Computed values

Pb5SeS4 (space group #12) was studied in r2SCAN+rVV10, where its VBM-referenced center of mass of the occupied S 3p partial DOS equals -2.74 eV.
Within r2SCAN+rVV10, Rb2Na2ZrTe4 (space group C222) is found to have a VBM-referenced center of mass of the occupied Te 5p partial DOS of -1.49 eV.